compound & symmetry & system & functional & remark & result \\
\hline
Li6ZnI8 & Fm-3m & - & r2SCAN+rVV10 shifted to the HSE06 gap & - & long-wavelength refractive index 2.06; optical dielectric constant 4.25; index of refraction n for 589 nm light 2.13; Abbe coefficient 21; energy at which direct absorption first reaches 1 per micrometre 3.20 eV; calculated E$_{onset}$ − E$_{g}$ 0.11 eV \\
amorphous Al-doped Ta$_{2}$O$_{5}$ (23 cation % Al) & - & - & r2SCAN+rVV10 & a learned potential made the glass; this method failed its lab check; its conductivities tend to be low & thermal conductivity at 100 K from Allen-Feldman theory 0.342 W/mK; thermal conductivity at 150 K from Allen-Feldman theory 0.460 W/mK; thermal conductivity at 200 K from Allen-Feldman theory 0.545 W/mK; thermal conductivity at 250 K from Allen-Feldman theory 0.609 W/mK; thermal conductivity at 400 K from Allen-Feldman theory 0.723 W/mK; thermal conductivity at 500 K from Allen-Feldman theory 0.762 W/mK \\
Fm-3m MgO(100)/Fm-3m VN(100) & - & - & r2SCAN+rVV10 & carriers leaked into the film; this method missed its lab check & film electronic permittivity (out-of-plane) 3.02 \\
MgRu2O6 & P321 & - & r2SCAN & - & average phonon frequency 402 cm⁻¹; T$_{D}$ derived from the average phonon frequency 772 K; widest phononic band gap 0 cm⁻¹; zero-point vibrational energy 74.8 meV per atom; specific heat at constant volume at 298 K 0.506 J g⁻¹ K⁻¹ \\
MgPd$_{9}$Ti$_{2}$ & #123 & neutral Mg antisite on the Pd site (site 4 of 4), 48-atom host supercell, chemical potentials taken from the elemental phases & PBEsol & - & E$_{f}$ -0.5 eV \\
Sc$_{2}$Se$_{4}$Sr (1 0 1) & #62 & outermost layer Se, subsurface ScSe, from the bulk band edges & HSE06 & - & CBM depth below vacuum 4.1 eV \\
CdF$_{4}$In$_{2}$ & #139 & - & r2SCAN+rVV10 & - & ΔE$_{f}$ -2.2 eV per atom \\
Al$_{2}$InSb$_{3}$ & #9 & conduction electrons & HSE06 + spin-orbit coupling & - & max. power factor/τ (T = 300 K) 20 ×10¹⁰ W/(m K² s); max. power factor/τ (T = 600 K) 65 ×10¹⁰ W/(m K² s); max. power factor/τ (T = 900 K) 110 ×10¹⁰ W/(m K² s) \\
Ta3SBr7 & Cm & interstitial H & r2SCAN+rVV10 with HSE06 band edges & - & E$_{ZPL}$ (electron capture, initial charge +1) 1.17 eV; relaxation energy for electron capture in charge state +1 0.27 eV; luminescence peak if a centre of charge +1 captures an electron radiatively 0.90 eV; emission FWHM at 300 K for electron capture in charge state +1 0.31 eV \\
As$_{2}$CoMg$_{2}$Rh & #72 & - & r2SCAN & - & electric field gradient (EFG) V$_{zz}$ at magnesium nuclei -1.28 ×10²¹ V/m²; electric field gradient asymmetry η at the magnesium nucleus 0.07; Mg quadrupolar coupling constant C$_{Q}$ (absolute value) 6.15 MHz; highest ν$_{NQR}$(Mg) 1.84 MHz; electric field gradient (EFG) V$_{zz}$ at cobalt nuclei 1.37 ×10²¹ V/m²; electric field gradient asymmetry η at the cobalt nucleus 0.08 \\
LaLi$_{6}$Sb$_{3}$ & #166 & elements: metals & r2SCAN & - & formation energy E$_{f}$ of the most favorable swap defect between two different elements 2.05 eV \\
Ca4(CN2)N2 & Pnma & at 300 K & r2SCAN & - & phonon frequency below which 50% of the heat is carried 87 cm⁻¹; phonon frequency below which 90% of the heat is carried 248 cm⁻¹ \\
Ir$_{13}$Si$_{9}$Y$_{4}$ & #59 & - & r2SCAN & - & bulk modulus B 224 GPa \\
Au$_{2}$O$_{11}$Se$_{4}$ & #15 & Au-site vacancy, equilibrated with the material's decomposition phases, lattice site 4c (0.25, 0.25, 0) & r2SCAN with HSE06 band edges & further charges may be stable & formation energy E$_{f}$ of the defect with charge -3 for a Fermi level at the top of the valence band 9.91 eV \\
P-3m1 PtSe$_{2}$(0001)/Pm-3m ZrIr$_{3}$(111) & - & - & r2SCAN+rVV10 & - & W$_{sep}$ 1.85 J/m2; d$_{min}$ (film–substrate) 2.43 Å; V$_{CPD}$ 0.14 eV \\
Pt(NO3)2 & P21/c & at 300 K & r2SCAN+rVV10 & - & median group velocity v$_{g}$ of the heat carriers 2.2 km/s \\